Computed values

rhombohedral ThNF in R-3m was studied in r2SCAN, where its mean LO phonon frequency ω_LO equals 64 meV.